Computed values

Calculations on intermetallic ScAgGa (#194) with r²SCAN yield a bare Drude plasma energy of 5.30 eV, an unscreened plasma energy (minimum over polarisation directions) of 4.27 eV, a first (lowest) plasmon energy of 12.77 eV, a LSPR quality factor −ε′/ε″ (λ = 633 nm) of 0.39, a solar-weighted absorptance of an optically thick sample of 43 % and a fraction of daylight transmitted by a 10-nm-thick film of 37 %.
Calculations on Pt3P2 (platinum phosphide) (#15) with r²SCAN yield a bare Drude plasma energy of 3.28 eV, an unscreened plasma energy (minimum over polarisation directions) of 3.01 eV, a first (lowest) plasmon energy of 19.92 eV, a solar-weighted absorptance of an optically thick sample of 42 %, a fraction of daylight transmitted by a 10-nm-thick film of 20 % and a hyperbolic bandwidth of 0.00 eV.
Calculations on HfPdSb (hafnium palladium antimonide) (#62) with r²SCAN yield a bare Drude plasma energy of 2.64 eV, an unscreened plasma energy (minimum over polarisation directions) of 2.10 eV, a first (lowest) plasmon energy of 17.77 eV, a solar-weighted absorptance of an optically thick sample of 50 %, a fraction of daylight transmitted by a 10-nm-thick film of 27 % and a hyperbolic bandwidth of 0.00 eV.
With r²SCAN, we obtain for intermetallic Cu3Ag2Au2 (#12) a bare Drude plasma energy of 7.88 eV, an unscreened plasma energy (minimum over polarisation directions) of 7.64 eV, a LSPR quality factor −ε′/ε″ (λ = 633 nm) of 2.0, a solar-weighted absorptance of an optically thick sample of 20 %, a fraction of daylight transmitted by a 10-nm-thick film of 46 % and a hyperbolic bandwidth of 0.00 eV.